## orthorhombic C8H6Br2CdN4 (Cmcm, orthorhombic)
r2SCAN+rVV10 results
H 1s electron count per atom (filled states): 0.7
band center ε_1s − E_VBM of occupied H states: -6.14 eV
Br 4p electron count per atom (filled states): 5.7
band center ε_4p − E_VBM of occupied Br states: -1.05 eV

## hexagonal La3CuSiSe7 (P63, hexagonal), La_Cu, in the growth that favours it most
r2SCAN+rVV10 with HSE06 band edges results
remark: further charges may be stable
E_form (EF at midgap): 2.23 eV

## P-4m2 InGaAs2(001) [zincblende (100)] covered by P-6m2 NbN(10-10)
r2SCAN+rVV10 results
shortest interatomic distance across the interface: 1.97 Å
interface dipole: 0.53 eV

## triclinic ScPSe2S2 (P-1, triclinic)
r2SCAN+rVV10 results
effective mass of electrons in the layer plane: 0.87 m0
electron density-of-states effective mass: 1.8 m0
electron effective density of states (Nc) at 300 K: 6e+19 per cm³
energy separation between the two lowest conduction bands: 0.46 eV
mh: 1.6 m0
mh* (∥ layers): 1.8 m0